Simulation summary

* InLu3 (space group P63/mmc): r2SCAN meta-GGA formation energy from the elements -0.30 eV atom⁻¹